crystal; space group; theory; result
HfTi3Si4; P21/m; r²SCAN; "cell volume 245.4 Å³; number of atoms in the cell 16"
Ni2Sn; I4/mmm; r²SCAN; "unit cell volume 170.8 Å³; number of atoms in the cell 12"
neodymium(III) nitride; Fm-3m; HSE06+D3; cell volume (8 atoms) 131.8 Å³
Heusler Co2MnSi; Fm-3m; SevenNet-l3i5 (machine-learned potential); "unit cell volume 178.7 Å³; number of atoms in the cell 16"
AuTlI4; C2/m; DFT-LDA; unit cell volume (Z = 2) 431.8 Å³
hexagonal close-packed columbium; -; DFT-LDA; "conventional cell volume 35.03 Å³; number of atoms in the cell 2"
TiO(SO3); Pnma; r²SCAN+U+rVV10; "cell volume V 290.2 Å³; number of atoms in the cell 24"
In6NP4As; P3m1; OFR2; "conventional cell volume 289.8 Å³; number of formula units Z 1"
Sr3SSe2; Immm; DFT-LDA; unit cell volume (Z = 2) 332.2 Å³
Cs2Na2SeTe; P4mm; r²SCAN; "unit cell volume 222.8 Å³; number of formula units Z 1"
Zr2TaSi2; P4/mbm; r²SCAN; volume of the conventional unit cell (Z = 2) 176.2 Å³
HfZr3Se12; Cm; r²SCAN+rVV10; "cell volume (32 atoms) 766.6 Å³; volume per atom 23.96 Å³"
InHgBi2Sb2; Pm; r²SCAN; cell volume (Z = 1) 184.9 Å³
In5Te; Cmmm; r²SCAN; volume of the unit cell (Z = 2) 340.3 Å³
Na2PbS2; P-3m1; PET-MAD-S 1.6 (machine-learned potential); cell volume V (Z = 1) 122.2 Å³
MoWO6; P4mm; r²SCAN; "unit cell volume 112.5 Å³; number of formula units Z 1"
Cs3NbSe2Te2; Fmm2; PET-OMat-S (machine-learned potential); "unit cell volume 1513 Å³; number of formula units Z 4"
Hf2ReRh; Fm-3m; r²SCAN; "volume of the conventional unit cell 275.5 Å³; number of atoms in the cell 16"
WFeSi2; P-6m2; r²SCAN; "volume of the conventional unit cell 53.44 Å³; number of formula units Z 1"
K2PbCuBr6; Fm-3m; SevenNet-0 (machine-learned potential); unit cell volume (40 atoms) 1367 Å³
Ba2AuP; R3m; GGA-PBEsol; "conventional cell volume (hexagonal axes, 12 atoms) 417.2 Å³; volume per atom 34.76 Å³"
C54 titanium disilicide; -; GGA-PBEsol; "volume of the conventional unit cell 332.1 Å³; number of formula units Z 8; volume per atom 13.84 Å³"
BaSe3; P-421m; AM05; "unit cell volume 220.5 Å³; number of formula units Z 2"
NbWSnS6; Cm; r²SCAN+D3(BJ); conventional cell volume (Z = 2) 362.0 Å³